Simulation summary

Sc5ZrGa6 (Cmmm); r2SCAN; field gradient Vzz (Zr) 0.60 ×10²¹ V/m²; field gradient's asymmetry (Zr) 0.58; quadrupole coupling size (Zr) 2.55 MHz; highest NQR line (Zr) 0.723 MHz
SrMnBi₂ (I4/mmm, tetragonal); r²SCAN + spin-orbit coupling; orbital moments (spins along c, Mn) 0.071 μB; orbital moments (spins along a, Mn) 0.064 μB
C15H15N3OS (P-1); r²SCAN+rVV10; distance to the next valence band 0.00 eV
Ba2AuSb (Fm-3m); HSE06; calculated smallest direct gap 1.355 eV
Pn-3m Ag2O(110) on Fm-3m K2PdCl6(110); r²SCAN+rVV10; work of separation 0.57 J/m²; shortest distance across 2.33 Å; interface dipole -1.63 eV
tetragonal Cu₂CdSiTe₄(001) on cubic CaTe(100); r²SCAN+rVV10; work of separation 0.61 J/m²; shortest distance across 2.77 Å; interface dipole 0.64 eV
InSe₃ (P1, triclinic), Sb_Se defect, Wyckoff 1a (0.98, 0.73, 0.35), at the chemical potential limit that most favors the defect; r²SCAN+rVV10 with HSE06 band edges (remark: further charges may be stable); formation energy with Fermi level in mid gap 0.78 eV
KAlSTe (I2₁2₁2₁, orthorhombic); LDA (remark: doubtful: it includes the strain energy of another functional's geometry); formation energy -1.0 eV per atom
NiCoCrNbO₆ (R3, rhombohedral); HSE06; calculated least direct gap 3.43 eV; calculated band gap with spin-orbit coupling 3.32 eV
Ni2SbTe (Pbcm), 121Sb Mössbauer spectrum; r2SCAN; isomer shift against InSb (Sb) -0.03 mm/s; quadrupole coupling (Sb) -4.38 mm/s; field gradient Vzz (Sb) 9.99 ×10²¹ V/m²; field gradient's asymmetry (Sb) 0.20
Sc3SnB (Pm-3m); r2SCAN (remark: without LO-TO splitting); highest zone-center phonon frequency 485 cm⁻¹
Cd₂OS (I4̄2d, tetragonal); HSE06; calculated band gap 1.3 eV
CaTi2O4 (Cmcm), Mo substituting for Ti, 1 in 12; HSE06 (remark: doubtful: the cell isn't fully relaxed); density of states within about 0.4 eV of the Fermi level 0.027 states/eV per atom; net spin moment of the cell 0.000 μB; largest spin moment on one atom 1.320 μB
AgCuGa₂O₄ (P6̄m2, hexagonal), T = 300 K; r2SCAN; median free path (heat carriers) 67 nm; median speed (heat carriers) 3.6 km/s; median lifetime (heat carriers) 21 ps
Fe₃CoRh₄ (P4/mmm, tetragonal); r2SCAN; density 9.94 g/cm³; energy above competing phases 0 meV/atom; cohesive energy 5.24 eV/atom; states at Fermi level 0.51 per eV per atom
TiP-type HfAs (P63/mmc); r2SCAN; interband ε2 (3 eV) 9.0; interband ε2 (5 eV) 11
BaLaN₄ (C2, monoclinic); r2SCAN (remark: metallic, and in good metals electrons carry most of the heat); electronic thermal conductivity by Wiedemann Franz at 300 K 29 W/(m K); bulk over shear modulus 2.25; longitudinal sound speed 4.75 km/s; transverse sound speed 2.51 km/s; mean sound speed 2.81 km/s; Debye temperature 330 K; minimum lattice thermal conductivity 0.85 W/(m K)
Pb2Cu(OH)2Cl3 (I41/acd); HSE06; calculated least direct gap 3.25 eV; calculated band gap with spin-orbit coupling 2.89 eV; calculated least direct gap with spin-orbit coupling 2.89 eV
Tl3BS3 (P21/m); DD-RSH-CAM with spin-orbit coupling; calculated band gap 1.5 eV
(1 0 0)-oriented LaPtGe₃ surface (P2/m, monoclinic), t_film = 8.5 Å; HSE06; calculated band gap 0.0 eV
NpIn₃ (Pm3̄m, cubic); r2SCAN; net magnetic moment 0.0 μB per atom
ordered HgSn₀.₅Ge₀.₅Sb₁.₅P₀.₅ (P1, triclinic); r2SCAN; density 6.700 g/cm³; mean distance to the nearest neighbour 2.556 Å; lattice constant a 6.286 Å; lattice constant b 6.325 Å; lattice constant c 7.545 Å; mean distance from the Sb site to its 4 nearest neighbours 2.785 Å
Pd₂ZnAl₂ (P4/mbm, tetragonal); r2SCAN; mean interband ε2 from 800 to 2500 nm 26
RhPdPtCu (P4mm); r2SCAN; net magnetic moment 0.5 μB per atom
monolayer phosphorene on Ir(111); r²SCAN+rVV10 (remark: the sheet didn't stay whole); unrelaxed work of separation 3.506 J/m²; spacing 2.017 Å; work function of the contact 5.607 eV; change of vacuum level on adding the sheet -1.265 eV
TeSe₅ (C2, monoclinic), holes; HSE06 + spin-orbit coupling; highest power factor over relaxation time (300 K) 37 ×10¹⁰ W/(m K² s); highest power factor over relaxation time (600 K) 74 ×10¹⁰ W/(m K² s); highest power factor over relaxation time (900 K) 100 ×10¹⁰ W/(m K² s)
amorphous Al–Ba–O (28.7 at.% Al, 14.1 at.% Ba and 57.2 at.% O); r²SCAN+rVV10 (remark: a learned potential made the glass; this method failed its lab check; its conductivities tend to be low); Allen-Feldman thermal conductivity (600 K) 0.812 W/(m K)
In0.8125Al0.1875As/In0.5Al0.5As0.5Sb0.5 on InAs(001); HSE06 + spin-orbit coupling; electron barrier from the first layer into the second 0.652 eV; hole barrier from the first layer into the second -0.198 eV; calculated first layer's gap 0.589 eV; calculated second layer's gap 1.042 eV
ordered Ba₀.₅Ca₀.₅O (Pnma, orthorhombic), Mn_Ca defect, at the chemical potential limit most favorable to the defect; r²SCAN with HSE06 band edges; formation energy with Fermi level at valence band top (charge +3) -4.23 eV; formation energy with Fermi level at valence band top (charge +2) -3.57 eV; formation energy with Fermi level at valence band top (charge +1) -2.24 eV; formation energy with Fermi level at valence band top (charge -1) 4.36 eV
ordered HTa₀.₅Nb₀.₅O₃ (R3, rhombohedral); r2SCAN; formation energy -2.1 eV per atom
VTa₂NiSi₄ (Pmm2, orthorhombic), at 3 GPa; HSE12s; calculated band gap 0.0 eV
La₄Pt₃Cu (Pmm2, orthorhombic); r2SCAN; reflectance (450 nm) 43 %; reflectance (550 nm) 42 %; reflectance (633 nm) 43 %; reflectance (650 nm) 44 %